Simulation summary

r²SCAN predicts that ScZn2Ge3 [P3m1] has a volume of the unit cell (Z = 12) of 1376 Å³.